First-principles data

compound  symmetry  theory  result
trigonal PbGeP2  P3m1  RPBE+D3  volume of the conventional unit cell (4 atoms) 112.8 Å³; volume per atom 28.19 Å³
Na3AuB3H3  Im-3  r²SCAN  volume of the unit cell 1455 Å³; number of formula units Z 8
cubic MgZr3P  Pm-3m  SCAN  conventional cell volume (Z = 1) 117.7 Å³; volume per atom 23.55 Å³
Co4IrAl5  C2/m  r²SCAN  volume of the conventional unit cell (Z = 2) 235.1 Å³; volume per atom 11.76 Å³
wolframite-type MnMoO4  P2/c  r2SCAN+rVV10  volume of the conventional unit cell 132.5 Å³; number of atoms in the cell 12; volume per atom 11.04 Å³
orthorhombic Y2HfN  Immm  r2SCAN+D3(BJ)  volume of the conventional unit cell (8 atoms) 174.3 Å³
cubic potassium hexafluorogermanate  -  SevenNet-l3i5 (machine-learned potential)  unit cell volume 587.4 Å³; number of formula units Z 4
hexagonal Sn2Te  P6_3/mmc  r2SCAN-L  unit cell volume 185.5 Å³; number of atoms in the cell 6
tetragonal Mg2Sc2Cu  I4/mmm  SevenNet-0 (machine-learned potential)  volume of the unit cell (Z = 2) 212.2 Å³
rhombohedral Mg2Hg2SSe3  R3m  PBE0  unit-cell volume (hexagonal axes, 24 atoms) 646.6 Å³
SrPtWO6  P312  r2SCAN0+SOC  unit cell volume (Z = 1) 124.9 Å³; volume per atom 13.88 Å³
orthorhombic SiGe  Pmma  LDA  unit cell volume 84.40 Å³; number of formula units Z 2; volume per atom 21.10 Å³
monoclinic Ga4Al4N7Sb  Cm  GGA-PBEsol  cell volume V (32 atoms) 401.0 Å³
monoclinic Mg2SnHgSe4  C2/m  GGA-PBEsol  cell volume 361.5 Å³; number of formula units Z 2; volume per atom 22.60 Å³
monoclinic Mo2S3Se  Cm  PBE+D3(BJ)  volume of the unit cell 213.2 Å³; number of formula units Z 2
rhombohedral Ba2Pt3  R-3m  HSE06  unit-cell volume (hexagonal axes) 426.8 Å³; number of atoms in the cell 15
hexagonal tantalum diarsenide  P6_422  PET-MAD-S 1.6 (machine-learned potential)  unit cell volume 150.1 Å³; number of formula units Z 3; volume per atom 16.67 Å³
orthorhombic WTe3O12  Pmm2  rev-vdW-DF2  volume of the unit cell 191.5 Å³; number of formula units Z 1
cubic Ni9Be3Si4  Pm-3m  r²SCAN  cell volume (16 atoms) 159.5 Å³
orthorhombic MgZr3Cu2NiAl2  Amm2  HSE06  unit cell volume (Z = 2) 303.5 Å³
Ba3Ca3AlBiO2  P-4m2  r²SCAN  volume of the conventional unit cell (Z = 1) 275.8 Å³
LaAg5S4  C2/m  r2SCAN-L  unit cell volume (20 atoms) 448.5 Å³; volume per atom 22.43 Å³
aluminum arsenide  -  GGA-PBEsol  cell volume (Z = 4) 183.4 Å³
orthorhombic Ba2In2Se5  Pbca  AM05  conventional cell volume 2225 Å³; number of atoms in the cell 72; volume per atom 30.90 Å³
orthorhombic PdGa  Pnma  GGA-PBEsol  volume of the unit cell (8 atoms) 119.5 Å³; volume per atom 14.93 Å³
tetragonal bismuth oxyiodide  P4/nmm  r2SCAN+rVV10  volume of the unit cell 147.1 Å³; number of atoms in the cell 6; volume per atom 24.52 Å³
orthorhombic WTaGeSi3  Amm2  HSE06  cell volume 171.3 Å³; number of formula units Z 2
antiferroelectric sodium cyanide  -  GGA-PBEsol  unit cell volume (6 atoms) 94.20 Å³
orthorhombic NbWMo2Se8  Pmm2  r2SCAN+D3(BJ)  unit cell volume 249.5 Å³; number of atoms in the cell 12
tetragonal HfZrAuAg  P4mm  GGA-PBEsol  unit cell volume 76.30 Å³; number of formula units Z 1
rosiaite-type lead metaantimonate  -  HSEsol  unit-cell volume 129.3 Å³; number of formula units Z 1; volume per atom 14.37 Å³
trigonal NbMo3S4Se2Te2  P3m1  HSE06+D3(BJ)  unit cell volume 226.9 Å³; number of formula units Z 1